Computed values

With r2SCAN+rVV10, we obtain for Rb2Y2PaTe6 (rubidium yttrium protactinium telluride) (space group C2/m) a conventional cell volume (Z = 2) of 878.5 Å³.
With DFT-PBE, we obtain for CdS (cadmium sulfide) (space group R3m) a conventional cell volume (hexagonal axes, Z = 21) of 1096 Å³.
With SevenNet-l3i5 (machine-learned potential), we obtain for LuScO3 (space group P3m1) a conventional cell volume of 60.02 Å³ and a number of formula units Z of 1.
Calculations on Ti3Nb3Ta2C6 (titanium niobium tantalum carbide) (space group Pm) with HSEsol yield a conventional cell volume of 164.2 Å³, a number of formula units Z of 1 and a volume per atom of 11.73 Å³.
With DFT-PBEsol, we obtain for Mn2AlCoC4 (manganese aluminum cobalt carbide) (space group C2) a conventional cell volume (16 atoms) of 162.7 Å³ and a volume per atom of 10.17 Å³.
With r2SCAN+D3(BJ), we obtain for L12 InAg3 a conventional cell volume (4 atoms) of 71.85 Å³.
Calculations on Zn3SiTe (space group Pmmm) with DFT (LDA) yield a conventional cell volume (5 atoms) of 102.7 Å³.
With EAM (force field), we obtain for AgCuAl2 intermetallic (space group R3m) (remark: doubtful: it relaxed to a cell whose proportions differ from the given one's by over 8%) a conventional cell volume (hexagonal axes) of 188.1 Å³ and a number of atoms in the cell of 12.
With DFT-r2SCAN, we obtain for BaGa3Cd intermetallic (space group I4mm) a conventional cell volume of 240.4 Å³ and a number of atoms in the cell of 10.
Calculations on Ni2ZrGe (nickel zirconium germanide) (space group P6_3/mmc) with DFT-r2SCAN yield a conventional cell volume of 113.9 Å³ and a number of atoms in the cell of 8.
With DFT-PBEsol, we obtain for double perovskite NbHoBa2O6 a conventional cell volume (40 atoms) of 591.8 Å³.
Calculations on K2NiF4-type ZrBa2S4 with rev-vdW-DF2 yield a conventional cell volume (Z = 2) of 385.7 Å³ and a volume per atom of 27.55 Å³.